| Compound | Space group | Case | Method | Remark | Result |
|---|---|---|---|---|---|
| CuCd$_2$GaTe$_4$ | I$\bar{4}$2m | - | HSE06+D3 | - | ε$_{inf}$ 8.09; lowest optical phonon frequency at Γ 41 cm^-1; highest zone-centre phonon wavenumber with the longitudinal-optical (LO) correction 223 cm^-1 |
| kawazulite (Bi$_2$Te$_2$Se) | - | - | r2SCAN+SOC | The undoped crystal's own electrons and holes change the coefficient by 10 μV/K or more up to 10¹⁸ per cm³ at 300 K, up to 10¹⁹ at 600 K and up to 10²⁰ at 900 K, and the second set's often at heavier doping and lower temperature too. Those values, of which some even have their sign reversed, hang on the gap, and on giving electrons and holes the same relaxation time. r2SCAN usually makes a gap too narrow. HSE06 gives these bands a gap of 0.27 eV | intrinsic carrier density at 300 K 2e+17 cm^-3; intrinsic carrier density at 600 K 5.2e+18 cm^-3; intrinsic carrier density at 900 K 2.1e+19 cm^-3 |
| Ba$_7$Eu(O$_2$)$_8$ | Cm | - | PBE0 | - | calculated band-gap energy 2.65 eV |
| BaBi2Te4 | Cmcm | - | r2SCAN+rVV10 | - | elastic stiffness constant C$_{44}$ 9.3 GPa; elastic stiffness constant C$_{55}$ 18.3 GPa; elastic stiffness constant C$_{66}$ 30.8 GPa |
| Ti$_{13}$N$_{16}$ | I$\bar{4}$3m | - | r²SCAN | - | ρ$_{calc}$ 4.73 g/cc; energy relative to competing phases 38 meV per atom; E$_{coh}$ 6.49 eV per atom; DOS at the Fermi level 0.29 per eV per atom |
| Na2PbNp3S8 | R3m | - | r2SCAN+rVV10 | - | nearest-neighbour Np–S distance 2.65 Å; nearest-neighbour Na–S distance 2.74 Å; nearest-neighbour Pb–S distance 2.75 Å |
| MnSbTe | - | 2D slab | GGA-PBEsol | - | lattice parameter a 3.366 Å; out-of-plane distance between the outermost atoms 3.621 Å |
| Ba$_4$Bi$_2$O | I4mm | - | r2SCAN+rVV10 | - | net spin moment 0.00 μB per atom |
| C$_{17}$H$_{10}$F$_5$FeNO | P2$_1$ | - | r2SCAN+SOC | - | spin splitting ΔE$_{VB}$ 0.00 meV; conduction band spin-splitting energy 0.00 meV |
| LiBiAs$_2$O$_7$ | C2 | - | r2SCAN shifted to the HSE06 gap | - | E$_{onset}$ (direct absorption, α = 1/μm) 4.58 eV; calculated blueshift of the absorption onset from the bandgap 0.14 eV; E$_{onset}$ (direct absorption, α = 10/μm) 4.89 eV; absorption coefficient at 589 nm from direct transitions 0.00 per μm; η$_{max}$ of an ideal 0.5 μm thick solar cell (direct transitions only) 0.0 % |
| MgSnF4 | P-1 | - | r²SCAN | - | ε$_{inf}$ 2.91; ε$_{ion}$ 22.6; refractive index 1.70; birefringence Δn 0.134; reflectance in the transparent region below the gap 0.068; electronic polarizability 7.44 Å³ per formula unit |
| Ba$_2$HTeO$_6$ | P1 | - | r²SCAN | - | conduction-band effective mass 18.00 m_0 |